DFT-r2SCAN predicts that NaTlSe2 (sodium thallium selenide) (space group I-4m2) has a cell volume V of 209.9 Å³ and a number of atoms in the cell of 8.
MACE-MPA-0 (machine-learned potential) gives W5GeSi9 (space group Fmm2) a cell volume V of 819.9 Å³, a number of formula units Z of 4 and a volume per atom of 13.67 Å³.
PET-OMat-S (machine-learned potential) gives TiTa2Nb2C4 (titanium tantalum niobium carbide) (space group Cm) a conventional cell volume (18 atoms) of 221.8 Å³.
r²SCANh gives Ca3MoO6 (calcium molybdenum oxide) (space group R-3) a unit cell volume (hexagonal axes, 60 atoms) of 823.2 Å³.
DFT-r2SCAN gives fluorite TiO2 a conventional cell volume (Z = 4) of 110.2 Å³.
r²SCAN+rVV10 predicts that AlB2-type VB2 (space group P6/mmm) has a unit-cell volume (3 atoms) of 23.16 Å³.
PET-OMat-S (machine-learned potential) gives Ag2CuSbTe4 (space group I-42m) a unit cell volume (16 atoms) of 512.0 Å³.
vdW-DF-cx predicts that CsNaSe (cesium sodium selenide) (space group P-6m2) has a unit cell volume (Z = 1) of 106.6 Å³.
DFT (LDA) predicts that Sr2Br3Cl (space group P-4m2) has a volume of the conventional unit cell of 179.2 Å³, a number of formula units Z of 1 and a volume per atom of 29.86 Å³.
DFT-r2SCAN predicts that LuCo4Ge7 (lutetium cobalt germanide) (space group P-43m) has a conventional cell volume of 185.2 Å³ and a number of atoms in the cell of 12.
r²SCAN+U predicts that Sr2MgMoO6 (space group I4/m) has a cell volume V (Z = 2) of 246.0 Å³ and a volume per atom of 12.30 Å³.
DFT-r2SCAN predicts that Pt2NiAl3 intermetallic (space group R3m) has a cell volume V (hexagonal axes, Z = 3) of 296.0 Å³.
DFT-PBE predicts that NiAs-type MgSe (space group P63/mmc) has a volume of the unit cell of 83.71 Å³, a number of atoms in the cell of 4 and a volume per atom of 20.93 Å³.
DFT-PBEsol gives Sr2TiSnO6 (space group P4/mbm) a unit-cell volume (Z = 2) of 249.3 Å³ and a volume per atom of 12.47 Å³.
DFT-r2SCAN gives Ba3YIn2O4 (space group P-421m) a unit-cell volume (Z = 4) of 917.2 Å³.
MACE-MPA-0 (machine-learned potential) gives Pb2Bi2AsPO10 (space group P1) a conventional cell volume of 265.7 Å³ and a number of formula units Z of 1.
PET-MAD-S 1.6 (machine-learned potential) predicts that CdIrAlSn intermetallic (space group Cmc21) has a unit-cell volume of 300.8 Å³ and a number of atoms in the cell of 16.
MS2 gives B1 TiC a volume of the unit cell of 80.64 Å³ and a number of formula units Z of 4.
DFT-r2SCAN gives WCu5 intermetallic (space group P6322) a volume of the unit cell (12 atoms) of 148.3 Å³.
DFT-r2SCAN predicts that Pd8Ga2Sn (space group Immm) has a unit cell volume (22 atoms) of 341.9 Å³.
DFT-HSE06 gives NaLiCa2I6 (sodium lithium calcium iodide) (space group R3) a unit cell volume (hexagonal axes) of 1138 Å³, a number of atoms in the cell of 30 and a volume per atom of 37.95 Å³.
DFT-r2SCAN gives Li3NiIr5Zn intermetallic (space group Cm) a unit cell volume of 263.4 Å³, a number of formula units Z of 2 and a volume per atom of 13.17 Å³.
r²SCAN+rVV10 predicts that Zr3N2 (zirconium nitride) (space group R3m) has a cell volume (hexagonal axes) of 217.6 Å³ and a number of atoms in the cell of 15.
DFT-r2SCAN gives NaOsF6 (sodium osmium fluoride) (space group Fm-3m) a volume of the unit cell (32 atoms) of 573.1 Å³.